DFT results

| formula | space group | theory | electron band mass [m_e] |
|---|---|---|---|
| NaY2OsO6 | P21/c | r²SCAN | 6.50 |
| RbSrTlCl6 | P312 | mTASK | 2.70 |
| C16H24B2P2 | P-1 | r²SCAN+rVV10 | 2.50 |
| triclinic Ba2Ni2O7SSr4 | P-1 | HSE06 | 1.32 |